First-principles data

* SrTi3(BO3)4 (space group C2): r²SCAN+U shifted to the HSE06 gap refractive index n (λ → ∞) 1.99, ε_∞ 3.97, index of refraction n for 589 nm light 1.79, long-wavelength Δn 0.101, birefringence at a wavelength of 589 nm 0.335, energy at which direct absorption first reaches 1 per micrometre 1.58 eV
* Ba3Cr2PuO9 (space group P-3m1): HSE06 computed bandgap energy 2.28 eV